DFT results

Ti4NiZn5 [No. 123] by r²SCAN → net magnetization 0.0 μB/atom
Pd3S [I-4] by r²SCAN → product of resistivity and electron mean free path along the least favourable axis 50.4 ×10⁻¹⁶ Ω m²
C10H12La2O16 [P21/c] by r2SCAN+rVV10 → bulk modulus B 42 GPa
orthorhombic AlGaN2 (100) [wurtzite (11-20)] with a trigonal La2O3 (01-11) overlayer by r2SCAN+rVV10 → work of separation 2.16 J/m², closest atomic contact across the interface 1.82 Å, interface dipole (ID) -1.78 eV
Ti3In [No. 139], ε_[001] = +2%, uniaxial by PBEsol → min. optical phonon freq. at Γ (imag. as negative) 129.3 1/cm
Sr2CaF7 [C2/m] by r2SCAN shifted to the HSE06 gap → n(0) 1.81, high-frequency relative permittivity 3.29, n(589 nm) 1.71, long-wavelength Δn 0.515, birefringence (λ = 589 nm) 0.711, photon energy hν at the 1 per micron onset of direct absorption 1.60 eV
Al2Bi2Se5 [No. 164] by rev-vdW-DF2 → D(E) averaged from about 0.2 eV below to about 0.2 eV above EF 0.295 states/eV per atom
Pd5Se8 [No. 216] by r²SCAN → unscreened Drude plasma energy 1.48 eV, position of the lowest plasmon resonance 19.13 eV, plasmonic quality factor −ε1/ε2 at 633 nm 0.03, solar absorptivity of the opaque material 46 %, fraction of daylight transmitted by a 10-nm-thick film 26 %, average imaginary part of the interband relative permittivity (800–2500 nm) 27
α-tellurium monoiodide [No. 2] by r2SCAN+rVV10 shifted to the HSE06 gap → refractive index for 589 nm light polarised at an angle of 34° to the a-axis 4.18, refractive index n for 589 nm light polarised at 47° to the c axis 4.31, refractive index n for 589 nm light polarised at 44° to the c axis 4.65
Nb2AlMo [No. 225] by PBEsol → volume per atom 16 Å3/atom
scheelite-type BaWO4 [I41/a] by HSE06 → calculated direct gap Eg^dir 6.39 eV, calculated energy gap including spin-orbit interaction 6.29 eV
a-La21.9Al20.2O47.5N10.4 by r2SCAN+rVV10 (remark: a learned potential made the glass; this method failed its lab check; its conductivities tend to be low) → Allen-Feldman thermal conductivity at 600 K 0.860 W/m-K
Ca2Pd4P3 [I-4m2] by r²SCAN → partial DOS of Ca 3d states at EF per eV and Ca atom 0.17, partial DOS of Pd 4d states at EF per eV and Pd atom 0.30, partial DOS of P 3p states at EF per eV and P atom 0.40
tin(II) phosphite [No. 9] by r2SCAN+SOC → spin splitting ΔEVB 0.00 meV, spin-splitting parameter α of the valence band 0.06 eV Å, conduction-band spin splitting 66 meV
strontium trisulfide [No. 113], holes in the valence band by HSE06+SOC → Seebeck coefficient at room temperature and a carrier concentration of 1e+18 cm⁻³ 707 μV/K, Seebeck coefficient at room temperature and a carrier concentration of 1e+19 cm⁻³ 509 μV/K, Seebeck coefficient at room temperature and a carrier concentration of 1e+20 cm⁻³ 314 μV/K, Seebeck coefficient at room temperature and a carrier concentration of 1e+21 cm⁻³ 145 μV/K
Sc3Pt7Si4 [C2/m] by r²SCAN → volume-normalized absorption cross section of a small nanosphere in water (400–700 nm) 13 μm²/μm³, volume-normalized absorption cross section of a small nanosphere in water (700–1350 nm) 5.5 μm²/μm³
Ba2Cu6GaSi [R-3m] by r²SCAN → product of resistivity and electron mean free path along the least favourable axis 34.4 ×10⁻¹⁶ Ω m²
Sr5SnSi2 [No. 140] by r²SCAN → partial DOS of Sr 4d states at EF per eV and Sr atom 0.11, partial DOS of Sn 5s states at EF per eV and Sn atom 0.002, partial DOS of Sn 5p states at EF per eV and Sn atom 0.044, partial DOS of Si 3p states at EF per eV and Si atom 0.24
Hg2Zn3Se4Te [R3m], at 8 GPa by MACE-MPA-0 (machine-learned potential) → volume per atom 24 Å3/atom
LiGd2RuO6 [P21/c] by r²SCAN → magnitude of CQ(Gd) 424 MHz, highest ν_NQR(Gd) 217 MHz, Vzz(Ru) 1.86 ×10²¹ V/m², EFG asymmetry parameter η at the Ru site 0.44, magnitude of CQ(Ru) 20.7 MHz, highest ν_NQR(Ru) 6.00 MHz
HgBiAs [Cmcm] by r2SCAN+rVV10 (remark: metallic, and in good metals electrons carry most of the heat) → bulk modulus divided by modulus of rigidity 2.87, P-wave velocity VP 2.48 km/s, shear wave velocity 1.21 km/s, average sound velocity 1.36 km/s, characteristic Debye temperature Θ 136 K, minimum lattice contribution to the thermal conductivity 0.31 W/m-K
Nb2Pd3Se8 [No. 55] by r2SCAN shifted to the HSE06 gap → n(0) 3.73, high-frequency relative permittivity 13.9, n(589 nm) 3.87, long-wavelength Δn 0.140, birefringence (λ = 589 nm) 0.380, photon energy hν at the 1 per micron onset of direct absorption 1.08 eV
BiPd2F11 [I4/mcm] by r²SCAN → m*_DOS (electrons) 1.1 m_0, effective density of states at the conduction band edge at room temperature 2.9e+19 cm⁻³, energy separation between the two lowest conduction bands 0.27 eV, effective mass of a hole (m*h) 3.5 m_0, hole DOS effective mass 3.6 m_0, VB effective density of states at room temperature 1.7e+20 cm⁻³
Ca2ScIrO6 [No. 12] by r²SCAN → 3d orbital population per Sc atom (occupied states) 1.3, barycentre of the filled part of the Sc 3d band referenced to the Fermi energy -4.20 eV, 5d orbital population per Ir atom (occupied states) 6.3, barycentre of the filled part of the Ir 5d band referenced to the Fermi energy -4.76 eV, 2p orbital population per O atom (occupied states) 5.1, barycentre of the filled part of the O 2p band referenced to the Fermi energy -3.80 eV